Compound	Symmetry	Theory	Result
C$_{23}$H$_{27}$BrO$_4$	#1	r2SCAN+rVV10 shifted to the HSE06 gap	refractive index at 589 nm (at 59° from c) 1.59; refractive index at 589 nm (at 48° from c) 1.71; refractive index at 589 nm (at 30° from b) 1.81
Bi2Ti4O11	C2/m	r2SCAN shifted to the HSE06 gap	refractive index at 589 nm (at 21° from a) 2.36; refractive index at 589 nm (at 22° from c) 2.49; refractive index at 589 nm (along b) 2.49
Tl3Pu2SbSe6	C2/m	r2SCAN+rVV10 shifted to the HSE06 gap	refractive index at 589 nm (at 32° from a) 3.72; refractive index at 589 nm (at 13° from c) 3.81; refractive index at 589 nm (along b) 3.99
2H-CrS2	P63/mmc	r2SCAN+rVV10 shifted to the HSE06 gap	refractive index at 589 nm (across c) 4.35; refractive index at 589 nm (along c) 3.44
ScSi4B18C	C2/m	r2SCAN shifted to the HSE06 gap	refractive index at 589 nm (at 26° from c) 3.66; refractive index at 589 nm (along b) 3.80; refractive index at 589 nm (at 41° from a) 3.81
UScCsS$_5$	#63	r2SCAN+rVV10 shifted to the HSE06 gap	refractive index at 589 nm (along a) 2.63; refractive index at 589 nm (along b) 2.30; refractive index at 589 nm (along c) 2.44
Li3PaI2Cl6	C2/m	r2SCAN shifted to the HSE06 gap + SOC	refractive index at 589 nm (along b) 2.04; refractive index at 589 nm (at 16° from c) 2.09; refractive index at 589 nm (at 16° from a) 2.16
BiMg$_2$CaAs	#156	r2SCAN+rVV10 shifted to the HSE06 gap	refractive index at 589 nm (across c) 3.71; refractive index at 589 nm (along c) 3.74
CrCuP$_2$S$_6$	#14	r2SCAN+rVV10 shifted to the HSE06 gap	refractive index at 589 nm (perpendicular to the ab plane) 2.56; refractive index at 589 nm (along b) 3.13; refractive index at 589 nm (along a) 3.15
TiTeSe$_4$	#12	r2SCAN+rVV10 shifted to the HSE06 gap	refractive index at 589 nm (at 3° from c) 1.94; refractive index at 589 nm (along b) 2.65; refractive index at 589 nm (nearly perpendicular to the bc plane) 3.62
TiNpAgO$_6$	#163	r2SCAN shifted to the HSE06 gap	refractive index at 589 nm (across c) 3.28; refractive index at 589 nm (along c) 2.98
C$_{24}$H$_{36}$CoN$_2$O$_8$	#1	r2SCAN+rVV10 shifted to the HSE06 gap	refractive index at 589 nm (at 4° from b) 1.55; refractive index at 589 nm (at 40° from a) 1.60; refractive index at 589 nm (at 37° from c) 1.61
Na3LiMo2O8·6H2O	R3c	r2SCAN shifted to the HSE06 gap	refractive index at 589 nm (across c) 1.68; refractive index at 589 nm (along c) 1.70
CaZn$_2$As$_2$O$_8$	#2	r2SCAN shifted to the HSE06 gap	refractive index at 589 nm (at 47° from b) 1.71; refractive index at 589 nm (at 22° from c) 1.75; refractive index at 589 nm (at 35° from a) 1.76
Tl$_3$Cs$_2$Cl$_5$	#12	r2SCAN+rVV10 shifted to the HSE06 gap	refractive index at 589 nm (along b) 1.87; refractive index at 589 nm (nearly perpendicular to the ab plane) 1.92; refractive index at 589 nm (at 5° from a) 1.94
InMg$_2$LiTe$_4$	#121	r2SCAN+rVV10 shifted to the HSE06 gap	refractive index at 589 nm (across c) 2.62; refractive index at 589 nm (along c) 2.63
Hf$_2$ON$_2$	#1	r2SCAN shifted to the HSE06 gap	refractive index at 589 nm (at 38° from c) 2.57; refractive index at 589 nm (at 20° from b) 2.58; refractive index at 589 nm (at 52° from c) 2.60
SrAgVO4	P21/m	r2SCAN shifted to the HSE06 gap	refractive index at 589 nm (at 50° from a) 2.02; refractive index at 589 nm (along b) 2.03; refractive index at 589 nm (at 26° from c) 2.09
Bi$_3$TlO$_4$I$_2$	#38	r2SCAN shifted to the HSE06 gap	refractive index at 589 nm (along a) 2.72; refractive index at 589 nm (along b) 2.71; refractive index at 589 nm (along c) 2.52
PaSbH$_2$	#166	r2SCAN shifted to the HSE06 gap + SOC	refractive index at 589 nm (across c) 3.84; refractive index at 589 nm (along c) 4.69
VBiCa$_2$O$_6$	#36	r2SCAN shifted to the HSE06 gap	refractive index at 589 nm (along a) 2.05; refractive index at 589 nm (along b) 2.02; refractive index at 589 nm (along c) 2.12
alphaII-VO$_5$P	-	r2SCAN+rVV10 shifted to the HSE06 gap	refractive index at 589 nm (across c) 2.17; refractive index at 589 nm (along c) 2.18
ordered In$_{0.5}$Al$_{0.5}$Se	#15	r2SCAN+rVV10 shifted to the HSE06 gap	refractive index at 589 nm (along c) 3.16; refractive index at 589 nm (perpendicular to the bc plane) 3.21; refractive index at 589 nm (along b) 3.26
MnAcO$_2$S	#63	r2SCAN shifted to the HSE06 gap	refractive index at 589 nm (along a) 2.28; refractive index at 589 nm (along b) 2.18; refractive index at 589 nm (along c) 2.31